Calculated properties

DFT (r2SCAN) predicts that a dilute Mn solute in filled skutterudite LaRu$_{4}$Sb$_{12}$ (remark: it replaces Ru; with a chemical potential of -0.98 eV for the replaced atom) has a solution energy relative to the elemental solute of -0.79 eV.
DFT (r2SCAN) gives Ba$_{2}$In$_{4}$Ga$_{3}$Al (P$\bar{4}$m2, No. 115) a density of states at the Fermi energy of 0.23 per eV per atom.